Crystal & Space group & System & Functional & Result \\
\hline
LuCuO$_2$ & No. 194 & -1.5% (10$\bar{1}$0) biaxial strain & r2SCAN+D3(BJ)-ATM & lowest optical-branch frequency at the BZ center (negative for an imaginary mode) 20.27 cm⁻¹; average electronic part of the relative permittivity 4.868; static refractive index n(0) averaged over directions 2.206 \\
ordered CdS$_{0.8}$Se$_{0.2}$ & No. 160 & at a pressure of 2 GPa & Stillinger-Weber (force field) & lowest optical-branch frequency at the BZ center (negative for an imaginary mode) 50.13 cm⁻¹ \\
CsNaLiTaS4 & I-4 & - & DFT (PBEsol) & lowest optical-branch frequency at the BZ center (negative for an imaginary mode) 53.38 cm⁻¹; average electronic part of the relative permittivity 4.212; static refractive index n(0) averaged over directions 2.052; birefringence (n$_e$ − n$_o$) 0.047 \\
LuNbS4 & C2/c, #15 & - & SevenNet-l3i5 (machine-learned potential) & lowest optical-branch frequency at the BZ center (negative for an imaginary mode) 61.04 cm⁻¹ \\